[band alignment in G0W0 (on r2SCAN's bands)] PbTiSnO6 [Pca21], (130) surface: surface quasiparticle ionisation energy (IE) from G_0W_0 = 8.46 eV, EA (G0W0, most stable surface) = 5.94 eV